Calculated properties

ferberite (FeWO4) [P2/c] | RPBE | cell volume V 146.4 Å³ | number of formula units Z 2 | volume per atom 12.20 Å³